First-principles data

PdNi2Al (P4/mmm), -1.5% uniaxial strain along [001], other dimensions held
functional: HSE06 hybrid DFT
net magnetization: 0.32 μ_B/atom

monoclinic CuMg8Hg6MoTe16 (Cm, #8)
functional: r2SCAN+rVV10
remark: the magnetic order is undecided
net magnetization: 0.09 μ_B/atom

rhombohedral Bi3Ir8Sb5Se5S3 (R3, #146)
functional: r2SCAN meta-GGA
net magnetization: 0.00 μ_B/atom

monoclinic Cs2Sc2NpS6 (C2/m, #12)
functional: r2SCAN+rVV10
net magnetization: 0.00 μ_B/atom